Computed values

SrCaZnIn in F-43m | r2SCAN | atomic volume: 29.1 A^3/atom
full-Heusler Co2FeAl, W replacing Co, on 1 of 16 sublattice sites | LDA (remark: doubtful: it includes the strain energy of another functional's geometry) | energy of substitution: 1.58 eV
Zr2V3Ru in P6_3/mmc | r2SCAN | reflectivity for light of wavelength 450 nm: 57 % | reflectivity for light of wavelength 550 nm: 60 % | reflectivity for light of wavelength 633 nm: 62 % | reflectivity for light of wavelength 650 nm: 64 %
film of cubic CaF2 (111) on cubic CeO2 (111) | r2SCAN+rVV10 with HSE06 band edges | ΔE_v (CaF2 relative to CeO2): -2.48 eV | ΔE_c (CaF2 relative to CeO2): 3.53 eV
InAlS3 in Cmc2_1, two-dimensional structure, 1 monolayer | HSE06+D3 | energy of cleavage: 0.21 J m-2
AgHg2GaTe4 in I-42m | r2SCAN+rVV10 | lattice contribution to the thermal conductivity at 300 K, maximized over direction (Boltzmann equation, r2SCAN functional): 0.59 W/m-K
Ni3Cu4(100) surface in C2/m, 4.1 Å thin film | PBEsol | mean distance to the closest neighbouring atom: 2.409 angstrom | vertical distance between the film's topmost and bottommost nuclei: 3.370 angstrom | shortest interatomic distance d_min: 2.383 angstrom
SrZnCdF6 in P312, under biaxial strain of +2% in the (0001) plane, other dimensions fixed | PBEsol | computed minimum direct band gap: 4.237 eV
La2MgCSb in P4/mmm | r2SCAN | reflectivity for light of wavelength 450 nm: 37 % | reflectivity for light of wavelength 550 nm: 36 % | reflectivity for light of wavelength 633 nm: 32 % | reflectivity for light of wavelength 650 nm: 31 %
CuGeSiP3 in Cm | r2SCAN | formation energy from the elements: -0.20 eV per atom
Mg7Pd2Zn in P3m1 | r2SCAN (remark: metallic, and in good metals electrons carry most of the heat) | B/G: 2.42 | v_l: 4.81 km s⁻¹ | transverse speed of sound: 2.48 km s⁻¹ | average elastic wave velocity v_m: 2.78 km s⁻¹ | Debye temperature: 305 K | κ_L,min: 0.74 W/m-K
ScCu4In in F-43m | r2SCAN | reflectivity for light of wavelength 450 nm: 58 % | reflectivity for light of wavelength 550 nm: 68 % | reflectivity for light of wavelength 633 nm: 76 % | reflectivity for light of wavelength 650 nm: 76 %
Ca2BN2F in Pnma, n-type carriers | r2SCAN + spin-orbit coupling | thermopower S with 1e+18 carriers/cm³ at 600 K: -651 μV/K | thermopower S with 1e+19 carriers/cm³ at 600 K: -453 μV/K | thermopower S with 1e+20 carriers/cm³ at 600 K: -260 μV/K | thermopower S with 1e+21 carriers/cm³ at 600 K: -96 μV/K
Ca2Rh3Zn in R-3m, neutral antisite Rh on the Zn sublattice, 24-atom cell, chemical potentials of the pure elements | optB88-vdW (remark: doubtful: it includes the strain energy of another functional's geometry) | energy of formation: 0.12 eV
Y3Ni2Ge2 in Immm | r2SCAN | elastic shear modulus: 41.6 GPa | modulus of elasticity in tension: 108 GPa | Poisson's ratio σ: 0.30 | mass density: 6.11 g/cm^3 | bulk modulus: 91.3 GPa | universal elastic anisotropy (A_U): 0.60
low quartz (silicon(IV) oxide), As-O pair (As_Si–O_i) | HSE06 (remark: the host may rearrange around As_Si–O_i(-3); As_Si–O_i(-3) may not be converged; shallow levels aren't counted) | lowest stable charge state q_min: -3 e